First-principles data

| formula | symmetry | functional | result |
|---|---|---|---|
| LuCuW$_{2}$O$_{8}$ | P2/c, monoclinic | r²SCAN + spin-orbit coupling | valence spin splitting 0.00 meV; valence spin splitting coefficient α 0.00 eV Å; conduction spin splitting 0.00 meV; conduction spin splitting coefficient α 0.00 eV Å |
| RbKZrO$_{3}$ | C2/c, monoclinic | r²SCAN + spin-orbit coupling | valence spin splitting 0.00 meV; valence spin splitting coefficient α 0.00 eV Å; conduction spin splitting 0.00 meV; conduction spin splitting coefficient α 0.00 eV Å |
| Ba3CrN4 | Pnma | r²SCAN + spin-orbit coupling | valence spin splitting 0.00 meV; valence spin splitting coefficient α 0.00 eV Å; conduction spin splitting 0.00 meV; conduction spin splitting coefficient α 0.00 eV Å |
| HgAsS$_{2}$Br | P2$_{1}$/m, monoclinic | r²SCAN + spin-orbit coupling | valence spin splitting 0.00 meV; valence spin splitting coefficient α 0.00 eV Å; conduction spin splitting 0.00 meV; conduction spin splitting coefficient α 0.00 eV Å |
| YSb$_{3}$O$_{9}$ | Cmcm, orthorhombic | r²SCAN + spin-orbit coupling | valence spin splitting 0.00 meV; valence spin splitting coefficient α 0.00 eV Å; conduction spin splitting 0.00 meV; conduction spin splitting coefficient α 0.00 eV Å |
| SrCaSn2Te4 | P2/m | r²SCAN + spin-orbit coupling | valence spin splitting 0.00 meV; valence spin splitting coefficient α 0.00 eV Å; conduction spin splitting 0.00 meV; conduction spin splitting coefficient α 0.00 eV Å |
| Ba$_{2}$SI$_{2}$ | R$\bar{3}$m, rhombohedral | r²SCAN + spin-orbit coupling | valence spin splitting 0.00 meV; valence spin splitting coefficient α 0.00 eV Å; conduction spin splitting 0.00 meV; conduction spin splitting coefficient α 0.00 eV Å |
| Li$_{3}$Ra$_{2}$TaN$_{4}$ | C2/c, monoclinic | r²SCAN + spin-orbit coupling | valence spin splitting 0.00 meV; valence spin splitting coefficient α 0.00 eV Å; conduction spin splitting 0.00 meV; conduction spin splitting coefficient α 0.00 eV Å |
| GeAt$_{2}$ | P$\bar{3}$m1, trigonal | r²SCAN + spin-orbit coupling | valence spin splitting 0.00 meV; valence spin splitting coefficient α 0.00 eV Å; conduction spin splitting 0.00 meV; conduction spin splitting coefficient α 0.00 eV Å |
| Li$_{6}$HfZr$_{2}$N$_{6}$ | P$\bar{3}$1m, trigonal | r²SCAN + spin-orbit coupling | valence spin splitting 0.00 meV; valence spin splitting coefficient α 0.00 eV Å; conduction spin splitting 0.00 meV; conduction spin splitting coefficient α 0.00 eV Å |
| SrGa2I6 | R3 | r²SCAN + spin-orbit coupling | valence spin splitting 37 meV; valence spin splitting coefficient α 0.23 eV Å; conduction spin splitting 14 meV |
| C$_{14}$H$_{24}$N$_{2}$O$_{16}$S$_{2}$ | P$\bar{1}$, triclinic | r²SCAN + spin-orbit coupling | valence spin splitting 0.00 meV; valence spin splitting coefficient α 0.00 eV Å; conduction spin splitting 0.00 meV; conduction spin splitting coefficient α 0.00 eV Å |